Calculated properties

crystal	symmetry	method	remark	result
LiNaNb2O6	#146	PBE0	-	conventional cell volume (hexagonal axes) 341.4 Å³; number of formula units Z 3; volume per atom 11.38 Å³
BaPb2S7Zr	#74	GGA-PBEsol	-	unit cell volume (44 atoms) 1115 Å³; volume per atom 25.34 Å³
LaO8ScTa2	#8	GGA-PBEsol	-	cell volume V 318.8 Å³; number of formula units Z 2; volume per atom 13.28 Å³
NaLiBeF4	Pnma	r²SCAN	-	unit cell volume 301.0 Å³; number of formula units Z 4; volume per atom 10.75 Å³
B32C16HgLa16Pd31	#121	r²SCAN	-	unit cell volume (Z = 2) 2596 Å³
GaInPSb	#160	GGA-PBEsol	-	cell volume V (hexagonal axes) 324.7 Å³; number of formula units Z 3; volume per atom 27.06 Å³
AgF6Rh	#148	SevenNet-0 (machine-learned potential)	doubtful: it relaxed to a cell whose proportions differ from the given one's by over 8%	unit cell volume (hexagonal axes) 370.5 Å³; number of formula units Z 3
hexagonal BN	-	LDA	-	unit cell volume 35.03 Å³; number of formula units Z 2